Calculated properties

We ran PBEsol on Co4Nb3TaLa2 (C222, orthorhombic) and found that its volume of the unit cell is 363.5 Å³ and its number of atoms in the cell is 20. We ran r2SCANh on tetragonal TlInSe2 (I4/mcm) and found that its unit-cell volume (Z = 4) is 460.0 Å³. When Ga2CaSe4 (I422, tetragonal) is calculated with r2SCAN+rVV10, the unit cell volume (Z = 2) is 347.5 Å³. When Sc2RuPt (Fm-3m) is calculated with r²SCAN, the unit cell volume is 268.6 Å³ and the number of atoms in the cell is 16. When Sn8RhLa2 (P4/mmm, tetragonal) is calculated with r²SCAN, the cell volume V is 283.8 Å³ and the number of formula units Z is 1. When Ag2P2O5F2 (C2/c, monoclinic) is calculated with r2SCAN+rVV10, the volume of the conventional unit cell is 574.6 Å³, the number of formula units Z is 4 and the volume per atom is 13.06 Å³. When SnZrCa2S6 (P2_1/c, monoclinic) is calculated with r²SCAN, the unit cell volume is 445.1 Å³, the number of atoms in the cell is 20 and the volume per atom is 22.26 Å³. When Al2In2AsSb3 (P-4m2, tetragonal) is calculated with TPSS, the volume of the unit cell is 246.6 Å³ and the number of atoms in the cell is 8. We ran PBEsol on SnC2O6 (C222, orthorhombic) and found that its conventional cell volume (Z = 2) is 216.0 Å³. We ran r2SCAN+rVV10 on BeAg2SiSe2S2 (P1, triclinic) and found that its unit cell volume (Z = 1) is 162.9 Å³. We ran r²SCAN on B1 FeO and found that its conventional cell volume is 77.52 Å³ and its number of formula units Z is 4. We ran r2SCAN+rVV10 on NOBr (P2_1/c, monoclinic) and found that its volume of the conventional unit cell (Z = 4) is 240.1 Å³.